Within PBEsol, AlPt in No. 166 is found to have a unit-cell volume (hexagonal axes, Z = 3) of 88.01 Å³ and a volume per atom of 14.67 Å³.
Sm(OH)S·H2O in No. 6 was studied in vdW-DF-cx, where its unit cell volume equals 78.75 Å³ and its number of formula units Z equals 1.
AuTa4C2S in No. 187 was studied in r2SCAN, where its unit cell volume equals 113.3 Å³ and its number of formula units Z equals 1.
Within r2SCAN, Cu2SBr in No. 122 is found to have a unit cell volume (16 atoms) of 320.2 Å³.
Within r2SCAN+rVV10, BiAg2NaI6 in No. 146 is found to have a unit cell volume (hexagonal axes) of 1067 Å³, a number of formula units Z of 3 and a volume per atom of 35.57 Å³.
Ti8V2Co in C2/m was studied in r2SCAN, where its unit cell volume equals 350.9 Å³, its number of atoms in the cell equals 22 and its volume per atom equals 15.95 Å³.
Within r2SCAN, AlMgON in No. 29 is found to have a unit-cell volume (Z = 4) of 177.8 Å³.
AgNi4S8 in No. 216 was studied in PBEsol, where its unit cell volume equals 876.3 Å³ and its number of formula units Z equals 4.
Al4WTi3 in No. 12 was studied in BEEF-vdW, where its cell volume equals 253.5 Å³ and its number of formula units Z equals 2.
TiV2HfSi8 in No. 8 was studied in PBEsol, where its unit cell volume equals 332.2 Å³, its number of atoms in the cell equals 24 and its volume per atom equals 13.84 Å³.
Si5C3 in No. 6 was studied in PBEsol, where its volume of the conventional unit cell equals 100.6 Å³, its number of formula units Z equals 1 and its volume per atom equals 12.57 Å³.
AlGa2NP2 in No. 156 was studied in PBEsol, where its unit cell volume (6 atoms) equals 103.3 Å³ and its volume per atom equals 17.21 Å³.